Calculated properties

## Mg₃TeSe₂ in Immm, No. 71, -1% biaxial strain parallel to (010)
WC results
hole eff. mass (directional harmonic avg.): 0.446 m0
E(ε) − E(0): 1.944 meV atom⁻¹
average in-plane normal stress (+ tensile, − compressive): -1.455 GPa

## BaSrCa2Sb2O in I4mm
AK13 results
hole eff. mass (directional harmonic avg.): 0.393 m0

## W₂MoS₄Te₂ in Cm, No. 8, isolated sheet, number of layers: 1
r²SCAN+D3(BJ) results
hole eff. mass (directional harmonic avg.): 3.548 m0

## BaMg2P2O8 in P-3
GGA-PBEsol results
remark: doubtful
hole eff. mass (directional harmonic avg.): 6.095 m0